Calculated properties

Crystal & Symmetry & System & Theory & Largest atomic shift in the host crystal [angstrom] \\
\hline
Pb3Cd3S5Se & P1 & neutral interstitial Se, simulation box of 24 atoms & r2SCAN & 2.192 \\
K3BiAs6Se12 & P-3 & neutral H interstitial, simulation box of 44 atoms & r2SCAN & 0.419 \\